Computed values

r2SCAN predicts that trigonal ReTlKF6 [P-31c] has a saturation magnetization of 0.21 T.
HSE06 predicts that monoclinic CdLiRbS2 [C2/m] has a computed band gap of 2.96 eV.
r2SCAN predicts that monoclinic ScY7O12 [C2/c] has a frequency of the strongest IR mode of 345 cm-1, a maximum IR mode intensity of 2533 km/mol, a ΣI_IR of 17403 km/mol and a highest LO frequency of the IR-active modes of 630 cm-1.
HSE06 predicts that Sr3Ce(CO3)3(PO4) [R3m] has a largest sphere-integrated Ce moment magnitude of 0.94 μ_B.